Q: What does DFT (PBEsol) give for Cl4 Cs1 Na3 in Pm-3m, cubic?
A: The cell volume is 234.8 Å³ and the number of formula units Z is 1.

Q: What does PET-OMat-S (machine-learned potential) give for Hf1 Nb1 in R-3m, rhombohedral?
A: The unit cell volume (hexagonal axes, Z = 3) is 123.1 Å³ and the volume per atom is 20.52 Å³.

Q: What does MACE-MPA-0 (machine-learned potential) give for In3 P1 Sb2 in Fmmm, orthorhombic (remark: doubtful: the cell's symmetry or starting geometry may have kept it from a lower structure)?
A: The unit cell volume (24 atoms) is 627.9 Å³ and the volume per atom is 26.16 Å³.

Q: What does vdW-DF3-opt2 give for Br1 Sb1 Te1 in P3m1, trigonal?
A: The cell volume V is 98.22 Å³ and the number of atoms in the cell is 3.

Q: What does HSE06+D3(BJ) give for carbon disulfide in R-3c, rhombohedral?
A: The cell volume V (hexagonal axes) is 1877 Å³, the number of atoms in the cell is 72 and the volume per atom is 26.07 Å³.

Q: What does r2SCAN meta-GGA give for Cd1 Cs1 Li1 Te2 in I-4m2, tetragonal?
A: The volume of the unit cell is 344.5 Å³ and the number of atoms in the cell is 10.

Q: What does PET-OMATPES (a learned potential that was trained on r2SCAN), at its own relaxed structure and not DFT's give for alpha-antimony tetroxide?
A: The conventional cell volume (24 atoms) is 311.3 Å³.

Task: estimate the r2SCAN+rVV10 result for B1 Pt2 in P63/mmc, hexagonal.
Answer: unit cell volume (6 atoms) 75.84 Å³

Q: What does HSE06+D3 give for SnF4 in I-43m (remark: doubtful: two programs disagree under rev-vdW-DF2)?
A: The cell volume (Z = 2) is 139.8 Å³.

Q: What does r2SCAN meta-GGA give for In5 Y3 in Cmmm, orthorhombic?
A: The unit cell volume is 410.1 Å³ and the number of atoms in the cell is 16.

Task: estimate the DFT (PBEsol) result for Cr1 Ta11 in Cmmm, orthorhombic.
Answer: conventional cell volume (Z = 2) 411.0 Å³ and volume per atom 17.12 Å³

Q: What does r2SCAN+SOC give for Ba1 Cd1 Ga1 Ge2 in I-4m2, tetragonal?
A: The conventional cell volume (Z = 2) is 243.3 Å³.

Q: What does DFT (PBEsol) give for Fe1 Nb6 Pd1 in Pm-3, cubic?
A: The unit cell volume (Z = 1) is 130.5 Å³.

Task: estimate the N12 result for La1 Ni7 O12 in Im-3, cubic (remark: doubtful).
Answer: unit cell volume 366.1 Å³ and number of atoms in the cell 40

Task: estimate the r2SCAN meta-GGA result for Cu2 Hg1 Pb1 S4 in I-42m, tetragonal.
Answer: unit cell volume 355.2 Å³ and number of atoms in the cell 16

Q: What does r2SCAN meta-GGA give for Ir1 O6 Sr2 Zr1 in C2/m, monoclinic?
A: The unit cell volume is 261.1 Å³, the number of atoms in the cell is 20 and the volume per atom is 13.06 Å³.